Within Meep, on r²SCAN, CoRuP [P4/nmm, #129] is found to have a wire-grid extinction ratio at 193 nm of 18.1 dB and a wire-grid transmittance at 193 nm of 27 %. Within r2SCAN, NaF2 [I4/mmm, #139] is found to have a formation energy of -1.94 eV/atom. Within r2SCAN, Ra2ThO4 [Pbam, #55] is found to have a hole mass (along c) of 3.3 m_e, a hole mass (along a) of 4.1 m_e and a hole mass (along b) of 10 m_e. CdHgSe2 [R3m, #160] was studied in r2SCAN (remark: doubtful), where its mean lattice thermal conductivity at 300 K equals 1.327 W/(m K), its lattice thermal conductivity along the c axis at 300 K equals 1.133 W/(m K) and its mean lattice thermal conductivity at 300 K with a single isotope of each element equals 1.334 W/(m K). Within r2SCAN, TiNi7 [P-6m2, #187] is found to have a magnetic moment of 0.30 μB/atom. Pm-3n Mo3Ge(111) on Pnma SrZnO2(001) was studied in r²SCAN+rVV10 (remark: this method failed a lab check: work of separation), where its work of separation equals 2.53 J/m². A (11-20)-oriented surface of TiIrGe [P-6m2, #187] (thickness t = 10.6 Å) was studied in HSE06, where its density of states within about 0.2 eV of the Fermi level equals 0.665 states/eV per atom. Zn5Ag3Al4 [Cm, #8] was studied in r2SCAN, where its density of states within about 0.4 eV of the Fermi level equals 0.223 states/eV per atom, its shear modulus (Hill average) equals 41.67 GPa, its Young's modulus (Hill average) equals 108.0 GPa, its highest zone-centre vibration of the computed cell equals 283.9 cm⁻¹, its Poisson's ratio (Hill average) equals 0.296 and its longitudinal speed of sound in a polycrystal equals 4.638 km/s. Within r2SCAN, In(SH)S [Pmn21] is found to have a theoretical band gap of 1.45 eV. Pb8Cr7SiO32 [P1] was studied in r2SCAN, where its density equals 6.03 g/cm³, its energy above competing phases equals 44 meV/atom and its cohesive energy equals 4.72 eV/atom. The point defect O_i in Al4GeO8 [C2/m, #12] was studied in r²SCAN with HSE06 band edges, where its zero phonon line (hole capture at charge -2) equals 3.08 eV, its relaxation energy (hole capture at charge -2) equals 1.55 eV and its classical barrier to nonradiative capture (hole capture at charge -2) equals 0.38 eV. Within r2SCAN, Sc4Ag2ZnGa [R-3m, #166] is found to have a reflectance (450 nm) of 44 %, a reflectance (550 nm) of 43 %, a reflectance (633 nm) of 45 % and a reflectance (650 nm) of 45 %.